Computed values

Calculations on H3PO2 (C2) with r²SCAN+rVV10 yield a conventional cell volume of 135.6 Å³ and a number of formula units Z of 2.

Calculations on strontium zinc oxide (I-42d) with HSE yield a unit cell volume (16 atoms) of 231.7 Å³ and a volume per atom of 14.48 Å³.

With r²SCAN+U, we obtain for Sn5W8O22 (P63/m) a volume of the conventional unit cell of 966.7 Å³ and a number of atoms in the cell of 70.

Calculations on AgZn(SeO4)2 (C2/m) with r²SCAN yield a volume of the conventional unit cell of 318.5 Å³ and a number of formula units Z of 2.

With rev-vdW-DF2, we obtain for As4Se2S3 (C2/c) a volume of the unit cell (36 atoms) of 906.4 Å³.

With rVV10, we obtain for MnIrO4 (P2/m) a cell volume of 69.03 Å³ and a number of formula units Z of 1.

With r²SCAN+SOC, we obtain for TaV2C2 (R-3m) a cell volume (hexagonal axes) of 165.9 Å³ and a number of atoms in the cell of 15.

With r²SCAN+rVV10, we obtain for NdBi3 (I4/mmm) a conventional cell volume (Z = 2) of 243.0 Å³.

Calculations on Cd4ZnS5 (I-4m2) with PET-MAD-S 1.6 (machine-learned potential) yield a cell volume of 482.0 Å³ and a number of formula units Z of 2.

Calculations on AlAgCu2 (P2/m) with GGA-PBE yield a unit cell volume (Z = 1) of 57.08 Å³.

With TPSS, we obtain for SnSi2CGe2 (Imm2) a unit-cell volume of 234.5 Å³ and a number of formula units Z of 2.

Calculations on LaHg2F7 (Immm) with r²SCAN yield a unit cell volume (20 atoms) of 275.2 Å³.